First-principles data

When YInV2O8 (space group I-4m2) is calculated with r²SCAN, the max. EO coefficient r_ij is 1.29 pm/V, the largest product of the cubed refractive index and the Pockels coefficient is 10.4 pm/V and the largest electro-optic n³r normalised to the permittivity along the field is 0.48 pm/V. We ran r²SCAN on LuBiO3 (space group R3c) and found that its max. EO coefficient r_ij is 19.3 pm/V, its largest product of the cubed refractive index and the Pockels coefficient is 215 pm/V and its largest electro-optic n³r normalised to the permittivity along the field is 8.34 pm/V. When Ca₅(BO₃)₃F (space group Cm, no. 8) is calculated with r²SCAN, the max. EO coefficient r_ij is 1.79 pm/V, the largest product of the cubed refractive index and the Pockels coefficient is 8.63 pm/V and the largest electro-optic n³r normalised to the permittivity along the field is 0.97 pm/V. When SrMgH₄ (space group Cmc2₁, no. 36) is calculated with r²SCAN, the max. EO coefficient r_ij is 2.55 pm/V, the largest product of the cubed refractive index and the Pockels coefficient is 18.5 pm/V and the largest electro-optic n³r normalised to the permittivity along the field is 1.77 pm/V. We ran r²SCAN on BiGa₂Al(BO₃)₄ (space group C2, no. 5) and found that its max. EO coefficient r_ij is 1.42 pm/V, its largest product of the cubed refractive index and the Pockels coefficient is 10.4 pm/V and its largest electro-optic n³r normalised to the permittivity along the field is 0.87 pm/V. We ran r²SCAN and r²SCAN+rVV10 on MoSeS (space group P6̄m2, no. 187) and found that its max. EO coefficient r_ij is 0.18 pm/V, its largest product of the cubed refractive index and the Pockels coefficient is 11.3 pm/V and its largest electro-optic n³r normalised to the permittivity along the field is 0.72 pm/V. When CdBeTe₂ (space group I4̄2d, no. 122) is calculated with r²SCAN and r²SCAN+rVV10, the max. EO coefficient r_ij is 3.19 pm/V, the largest product of the cubed refractive index and the Pockels coefficient is 65.0 pm/V and the largest electro-optic n³r normalised to the permittivity along the field is 6.70 pm/V. We ran r²SCAN and r²SCAN+rVV10 on InAlSb2 (space group P-4m2) and found that its max. EO coefficient r_ij is 3.68 pm/V, its largest product of the cubed refractive index and the Pockels coefficient is 153 pm/V and its largest electro-optic n³r normalised to the permittivity along the field is 11.1 pm/V. We ran r²SCAN on GeO₂ (space group Cc, no. 9) and found that its max. EO coefficient r_ij is 1.93 pm/V, its largest product of the cubed refractive index and the Pockels coefficient is 8.20 pm/V and its largest electro-optic n³r normalised to the permittivity along the field is 1.69 pm/V. We ran r²SCAN and r²SCAN+rVV10 on CdZnSe₂ (space group P3m1, no. 156) and found that its max. EO coefficient r_ij is 3.90 pm/V, its largest product of the cubed refractive index and the Pockels coefficient is 65.5 pm/V and its largest electro-optic n³r normalised to the permittivity along the field is 6.75 pm/V. When ZnSe (space group R3m, no. 160) is calculated with r²SCAN, the max. EO coefficient r_ij is 2.75 pm/V, the largest product of the cubed refractive index and the Pockels coefficient is 44.3 pm/V and the largest electro-optic n³r normalised to the permittivity along the field is 4.63 pm/V. We ran r²SCAN on Cu₆TaVS₈ (space group P4̄m2, no. 115) and found that its max. EO coefficient r_ij is 0.39 pm/V, its largest product of the cubed refractive index and the Pockels coefficient is 6.22 pm/V and its largest electro-optic n³r normalised to the permittivity along the field is 0.94 pm/V. We ran r²SCAN on SnGeSi2 (space group I-42d) and found that its max. EO coefficient r_ij is 0.23 pm/V, its largest product of the cubed refractive index and the Pockels coefficient is 12.4 pm/V and its largest electro-optic n³r normalised to the permittivity along the field is 0.87 pm/V. We ran r²SCAN on Cs₃(NH₃)₄F₃ (space group I4̄3d, no. 220) and found that its max. EO coefficient r_ij is 0.61 pm/V, its largest product of the cubed refractive index and the Pockels coefficient is 2.19 pm/V, its largest electro-optic n³r normalised to the permittivity along the field is 0.33 pm/V and its refractive index (RI) is 1.528. We ran r²SCAN on La4Cu4O4SeS3 (space group P4mm) and found that its max. EO coefficient r_ij is 0.43 pm/V, its largest product of the cubed refractive index and the Pockels coefficient is 6.86 pm/V and its largest electro-optic n³r normalised to the permittivity along the field is 0.36 pm/V. When ScAlN₂ (space group Pmc2₁, no. 26) is calculated with r²SCAN, the max. EO coefficient r_ij is 2.04 pm/V, the largest product of the cubed refractive index and the Pockels coefficient is 25.3 pm/V and the largest electro-optic n³r normalised to the permittivity along the field is 1.71 pm/V.